{"compound": "K₂Co₂O₅", "space_group": "Cmce, orthorhombic", "method": "r²SCAN+U+rVV10", "conventional cell volume (Z = 4) [Å³]": 659.5}
{"compound": "Ge₄SnC₃", "space_group": "P3m1, trigonal", "method": "GFN1-xTB (tight binding)", "unit cell volume [Å³]": 127.9, "number of formula units Z": 1, "volume per atom [Å³]": 15.99}